compound, space group, method, formation energy [eV per atom]
rhombohedral Bi8AuIr3, R-3, r²SCAN+rVV10, 0.01